r²SCAN run on SrAl₄S₇ [#31] (remark: signs depend on the cell's orientation) finished: r33 (ionic) = 2.64 pm/V, r23 (ionic) = 2.30 pm/V, r13 (ionic) = 1.38 pm/V, r51 (ionic) = 0.76 pm/V, r42 (ionic) = 0.04 pm/V
r²SCAN and r²SCAN+rVV10 run on Tl₃TaS₄ [#217] (remark: signs depend on the cell's orientation) finished: r41 (ionic) = 1.01 pm/V
r²SCAN run on Ba₂Y₃Si₂O₈F₅ [#32] (remark: signs depend on the cell's orientation) finished: r42 (ionic) = 0.65 pm/V, r23 (ionic) = 0.53 pm/V, r33 (ionic) = 0.92 pm/V, r51 (ionic) = -0.12 pm/V, r13 (ionic) = -0.04 pm/V
r²SCAN and r²SCAN+rVV10 run on ordered InAs₀.₂₅P₀.₇₅ [#38] (remark: signs depend on the cell's orientation) finished: r42 (ionic) = 1.00 pm/V, r23 (ionic) = 1.00 pm/V, r51 (ionic) = -1.01 pm/V, r13 (ionic) = -1.02 pm/V, r33 (ionic) = -0.01 pm/V
r²SCAN run on KSr(CO3)F [P-6m2] (remark: signs depend on the cell's orientation) finished: r22 (ionic) = -3.49 pm/V
r²SCAN and r²SCAN+rVV10 run on Mg5Te4Se [P3m1] (remark: signs depend on the cell's orientation) finished: r13 (ionic) = 0.21 pm/V, r51 (ionic) = 0.27 pm/V, r33 (ionic) = -1.38 pm/V, r22 (ionic) = 0.02 pm/V
r²SCAN run on ZrMo2O8 [Pmn21] (remark: signs depend on the cell's orientation) finished: r23 (ionic) = 3.22 pm/V, r33 (ionic) = 1.01 pm/V, r42 (ionic) = 1.49 pm/V, r13 (ionic) = 0.61 pm/V, r51 (ionic) = -0.01 pm/V
r²SCAN run on GaHfSbO₆ [#102] (remark: signs depend on the cell's orientation) finished: r33 (ionic) = -0.57 pm/V, r51 (ionic) = -0.05 pm/V, r13 (ionic) = -0.04 pm/V
r²SCAN run on TiTa(PO₄)₃ [#161] (remark: signs depend on the cell's orientation) finished: r33 (ionic) = -0.98 pm/V, r22 (ionic) = 0.54 pm/V, r13 (ionic) = 0.43 pm/V, r51 (ionic) = 0.17 pm/V
r²SCAN run on Al₂Sn₂S₅ [#33] (remark: signs depend on the cell's orientation) finished: r33 (ionic) = -10.2 pm/V, r23 (ionic) = -3.09 pm/V, r42 (ionic) = -0.14 pm/V, r51 (ionic) = -0.83 pm/V, r13 (ionic) = 0.44 pm/V
r²SCAN and r²SCAN+rVV10 run on BaSrMgBi₂ [#36] (remark: signs depend on the cell's orientation) finished: r23 (ionic) = -1.27 pm/V, r33 (ionic) = 1.41 pm/V, r42 (ionic) = -0.52 pm/V, r13 (ionic) = -1.31 pm/V, r51 (ionic) = -0.23 pm/V